DFT results

- tetragonal calcium silver chloride (CaAgCl4) (I41md, tetragonal): r2SCAN+rVV10 other spins edge below the valence band top 0.36 eV, other spins edge above the conduction band bottom 4.08 eV
- V(CO3)2 (P21/c): r2SCAN+U other spins edge below the valence band top 0.68 eV, other spins edge above the conduction band bottom 0.70 eV
- monoclinic NiC4O4·6H2O (P21/c, monoclinic): r2SCAN+U+rVV10 other spins edge below the valence band top 0.37 eV, other spins edge above the conduction band bottom 0.01 eV
- triclinic lanthanum cobalt chromium oxide (La4Co3CrO12) (P-1, triclinic): r2SCAN+U other spins edge below the valence band top 0.76 eV, other spins edge above the conduction band bottom 0.05 eV
- rhombohedral AmCm3Zr4O14 (R-3m, rhombohedral): r2SCAN meta-GGA other spins edge below the valence band top 1.01 eV, other spins edge above the conduction band bottom 0.93 eV
- triclinic Li4CrO(PO4)2 (P-1, triclinic): r2SCAN+U other spins edge below the valence band top 0.78 eV, other spins edge above the conduction band bottom 1.92 eV
- monoclinic KCrP4O12 (C2/m, monoclinic): r2SCAN+U other spins edge below the valence band top 0.58 eV, other spins edge above the conduction band bottom 0.96 eV
- orthorhombic titanium vanadium oxide (Ti3VO8) (C222, orthorhombic): r2SCAN+U other spins edge below the valence band top 1.34 eV, other spins edge above the conduction band bottom 0.09 eV
- triclinic AgCu6VMo5O24 (P1, triclinic): r2SCAN+U other spins edge below the valence band top 0.01 eV, other spins edge above the conduction band bottom 0.03 eV
- monoclinic Mn6OF11 (C2, monoclinic): r2SCAN+U other spins edge below the valence band top 0.70 eV, other spins edge above the conduction band bottom 2.88 eV
- KCdUTe3 (P21/m): r2SCAN+rVV10 other spins edge below the valence band top 1.54 eV, other spins edge above the conduction band bottom 0.31 eV
- trigonal Ce2O2S (P-3m1, trigonal): r2SCAN meta-GGA other spins edge below the valence band top 2.83 eV, other spins edge above the conduction band bottom 0.45 eV